C13H14Cl2CoN2 [P21/m, monoclinic] | r²SCAN+rVV10 | elastic constant (C46): -0.9 GPa
tetragonal double perovskite Sr2ZnWO6 | r2SCAN | electronic permittivity: 4.40 | ionic permittivity: 24.1 | refractive index: 2.10 | birefringence: 0.008 | reflectance below the gap: 0.125 | electronic polarisability: 15.8 Å³ per formula unit
SrCu3P2 [C2/m, monoclinic] | r2SCAN | plasma frequency: 2.81 eV | rms Fermi velocity: 4.81 ×10⁵ m/s | resistivity times mean free path: 32.2 ×10⁻¹⁶ Ω m² | lowest plasma frequency: 1.70 eV | highest plasma frequency: 3.40 eV | resistivity times mean free path along best axis: 21.9 ×10⁻¹⁶ Ω m²
rhodochrosite (MnCO3) | r²SCAN+U | hole mass (in the ab plane): 3.0 m_e | hole mass (along c): 8.3 m_e
ordered Ba0.5Sr0.5ZnIn [P-3m1, trigonal] | r2SCAN | absorption of a small sphere in water (400 to 700 nm): 23 μm²/μm³ | absorption of a small sphere in water (700 to 1350 nm): 5.1 μm²/μm³
Zr4IrPt [P4/mcc, tetragonal] | r2SCAN | nearest neighbours (Pt–Pt): 2.80 Å | nearest neighbours (Zr–Ir): 2.80 Å
Sb2AsSe [Cm, monoclinic] | r²SCAN+rVV10 | layer spacing in the crystal: 5.96 Å | shortest contact between layers: 3.36 Å
tetragonal Ta4N5(001)/cubic RuSi(100) stack | r²SCAN+rVV10 (remark: this method failed a lab check: work of separation) | work of separation: 2.91 J/m²
Ag2Au4Sn [Cmmm, orthorhombic] | r2SCAN | states at Fermi level with spin-orbit coupling: 0.37 per eV per atom
Gd2SiO5 [C2/c, monoclinic] | r2SCAN | vibrational free energy (50 K): 72 meV/atom | vibrational free energy (100 K): 70 meV/atom | vibrational free energy (200 K): 60 meV/atom | vibrational free energy (298 K): 43 meV/atom | vibrational free energy (600 K): -45 meV/atom | vibrational free energy (1000 K): -216 meV/atom
non-crystalline Zn0.4In0.28Sn0.25Ga0.07O1.42 | r²SCAN+rVV10 (remark: a learned potential made the glass) | harmonic heat capacity (100 K): 0.187 J/(g K) | harmonic heat capacity (150 K): 0.269 J/(g K) | harmonic heat capacity (200 K): 0.332 J/(g K) | harmonic heat capacity (250 K): 0.377 J/(g K) | harmonic heat capacity (300 K): 0.410 J/(g K) | harmonic heat capacity (400 K): 0.451 J/(g K)
Ra2SrV2O8 [R3m] | HSE06 | calculated band gap: 5.33 eV